First-principles data

1. Cs8CrO5(N3)3F [P1], (-111) surface, no spin: r2SCAN+rVV10 (remark: perhaps lowered by a distortion) E_surf 0.25 J/m^2